With r2SCAN, we obtain for SrSnO3 in P21/c, no. 14 an average Sr Bader charge of 1.61 e, an average Sn Bader charge of 2.51 e and an average O Bader charge of -1.37 e.
Calculations on Rh3In2Sn in P-3m1, no. 164 with r2SCAN yield an average Rh Bader charge of -0.69 e, an average In Bader charge of 0.70 e and an average Sn Bader charge of 0.66 e.
With r2SCAN, we obtain for Y3In2Ga3O12 in Ia-3d an average Y Bader charge of 2.29 e, an average In Bader charge of 1.98 e, an average Ga Bader charge of 1.90 e and an average O Bader charge of -1.38 e.
Calculations on ordered Cd0.5Zn0.5O in R3m, no. 160 with r2SCAN yield an average Cd Bader charge of 1.18 e, an average Zn Bader charge of 1.28 e and an average O Bader charge of -1.23 e.